DFT results

| compound | symmetry | functional | result |
|---|---|---|---|
| Na6MgSn2 | C2/m | r2SCAN | cell volume V (18 atoms) 534.8 Å³ |
| TiWNi2Al4 | Pmm2 | r²SCAN-L | cell volume V (Z = 1) 110.7 Å³ |
| Ta3VTe8 | P3m1 | PBE+D3(BJ) | cell volume V (12 atoms) 299.4 Å³ |
| Si6GeC5 | P31m | LDA | cell volume V (Z = 1) 137.2 Å³ |
| Cu2InGaO4 | P-3m1 | PET-OMat-S (machine-learned potential) | cell volume V 102.5 Å³; number of formula units Z 1 |
| Ga4N3Sb | Pm | HSE06 | cell volume V (8 atoms) 129.1 Å³; volume per atom 16.14 Å³ |
| B5N4P | Imm2 | PBEsol | cell volume V 138.0 Å³; number of formula units Z 2; volume per atom 6.899 Å³ |
| MgY2Ag | P4mm | PBEsol | cell volume V (Z = 1) 98.09 Å³ |
| NbPt3 | P4/mmm | PET-MAD-S 1.6 (machine-learned potential) | cell volume V (4 atoms) 63.53 Å³ |
| YAuSnTe3 | Pnma | r²SCAN+rVV10 | cell volume V 707.8 Å³; number of formula units Z 4 |
| Sr2ZrO4 | Pbam | r2SCAN | cell volume V (14 atoms) 209.7 Å³ |
| Ta3WMo2 | P4/mmm | r²SCAN+rVV10 | cell volume V (Z = 1) 99.32 Å³ |